[DFT-PBEsol] SnGeSi4 (I-4m2, tetragonal), [110]–[001] shear strain: +3.6% (remark: doubtful: the differences between the cells may be largely numerical noise or rounding): basal-plane (⊥ c) lattice thermal conductivity at T = 300 K = 36.22 W m-1 K-1